[LDA] calcium copper oxychloride [#139]: volume of the unit cell (14 atoms) = 210.0 Å³
[PBE+D3(BJ)] copper: volume of the unit cell = 45.72 Å³, number of atoms in the cell = 4, volume per atom = 11.43 Å³